{"formula": "BiRuSe", "sg": "P21/c", "xc": "HSE06 with spin–orbit coupling", "undoped Seebeck coefficient with scattering by density of states (600 K) [μV/K]": -43, "undoped Seebeck coefficient with scattering by density of states (900 K) [μV/K]": -134}
{"formula": "Tl2YNpCl8", "sg": "P2/m", "xc": "r2SCAN+U", "electrons per atom (filled shells, Tl 6s)": 1.9, "band centre from the valence band top (filled shells, Tl 6s) [eV]": -3.98, "electrons per atom (filled shells, Tl 6p)": 0.7, "electrons per atom (filled shells, Y 4d)": 1.6, "electrons per atom (filled shells, Np 6d)": 1.6, "electrons per atom (filled shells, Np 5f)": 4.2}